First-principles data

Formula; Symmetry; Functional; Remark; Result
GaTa4Te4Se4; F-43m; DFT-r2SCAN; -; unit cell volume (52 atoms) 1318 Å³
MoSeTe; P63mc; DFT (LDA); -; unit cell volume (Z = 2) 128.3 Å³
Li2 Nb1 O6 P1; R3̄; SevenNet-0 (machine-learned potential); -; "volume of the unit cell (hexagonal axes, Z = 3) 275.0 Å³; volume per atom 9.168 Å³"
Mg1 Pb1 S1 Se1; Pmm2; PET-MAD-S 1.6 (machine-learned potential); -; "volume of the unit cell (Z = 1) 121.8 Å³; volume per atom 30.46 Å³"
barium cobalt silver nitride (Ba₂CoAgN); P4/mmm; MS0; -; "unit-cell volume 118.5 Å³; number of atoms in the cell 5"
MoSi2-type AlAu₂; I4/mmm; EAM (force field); -; unit cell volume (6 atoms) 104.2 Å³
Br1 Cl1 Ge1 Y2; C2/m; DFT (LDA); -; "unit cell volume (20 atoms) 511.2 Å³; volume per atom 25.56 Å³"
Cd1 Li2 O4 Si1; Pnma; DFT-r2SCAN; -; "unit-cell volume 352.6 Å³; number of formula units Z 4"
alpha-Bi; -; DFT (LDA); -; "volume of the conventional unit cell (hexagonal axes) 200.5 Å³; number of atoms in the cell 6; volume per atom 33.42 Å³"
SrYScO4; P4122; DFT-r2SCAN; -; unit cell volume (28 atoms) 430.1 Å³
Ga-Bi compound Ga₃Bi₅; C2/m; r²SCAN+rVV10; -; unit cell volume (160 atoms) 4659 Å³
BaAuO2; C2/m; DFT-PBEsol; -; volume of the unit cell (8 atoms) 180.7 Å³
Ga2AlNAs2; I-4m2; DFT-PBEsol; -; "conventional cell volume 220.9 Å³; number of formula units Z 2"
manganese gallium chromium oxide (Mn₂Ga₃CrO₈); R3̄m; r²SCAN+U; -; "conventional cell volume (hexagonal axes, Z = 3) 454.0 Å³; volume per atom 10.81 Å³"
tungsten ruthenium carbide (W₂RuC); Amm2; DFT-r2SCAN; -; "unit cell volume 2034 Å³; number of atoms in the cell 160"
In2 Sb1 Te5; P3̄m1; r²SCAN+rVV10; -; unit cell volume (48 atoms) 1654 Å³
KSiHS; P21/m; r²SCAN+rVV10; -; unit-cell volume (8 atoms) 168.2 Å³
lithium magnesium fluoride (LiMgF₃); Pm3̄m; SevenNet-l3i5 (machine-learned potential); -; unit cell volume (5 atoms) 59.71 Å³
N10 Si2 Ta2 Ti5; P3̄m1; DFT-PBEsol; -; "cell volume 188.3 Å³; number of formula units Z 1"
Sc6Ru5Au; Immm; DFT-r2SCAN; -; "conventional cell volume 400.1 Å³; number of formula units Z 2"
C3 Ge5; P3m1; GFN1-xTB (tight binding); -; "unit-cell volume (Z = 1) 127.9 Å³; volume per atom 15.99 Å³"
Zr13Nb3N16; P-6m2; DFT-r2SCAN; -; "unit-cell volume 768.6 Å³; number of atoms in the cell 64"
HgSiNBi; P3m1; optB88-vdW; -; "unit cell volume 96.24 Å³; number of formula units Z 1"
lithium mercury nitride (Li₄HgN₂); R3̄m; DFT-PBEsol; -; conventional cell volume (hexagonal axes, 21 atoms) 229.3 Å³
Cu4 O1 S1; P4̄3m; SevenNet-0 (machine-learned potential); -; volume of the conventional unit cell (Z = 1) 93.70 Å³
Ge2 Si3 Sn5; Cm; DFT-PBEsol; -; "cell volume (20 atoms) 548.0 Å³; volume per atom 27.40 Å³"
monoclinic Bi₂Te₂O₅(TeO₃)₂; -; DFT-HSE06; -; "unit-cell volume 1085 Å³; number of formula units Z 4"
Ga1 Hg1 Sb1 Te1; R3m; DFT-HSE06; -; "unit cell volume (hexagonal axes) 382.8 Å³; number of atoms in the cell 12; volume per atom 31.90 Å³"
B1 Ca2 H1 N2; R3̄m; DFT-HSE06; -; unit cell volume (hexagonal axes, Z = 3) 283.1 Å³
Fe; Fm3̄m; DFT-PBEsol; doubtful; volume of the unit cell (4 atoms) 39.46 Å³
B2 Ba2 N6 Pb1 Sr3; I4mm; vdW-DF3-opt1; -; "conventional cell volume 520.9 Å³; number of formula units Z 2"
Al5 As1 Sb4; R3m; DFT-PBEsol; -; "conventional cell volume (hexagonal axes) 840.8 Å³; number of formula units Z 3"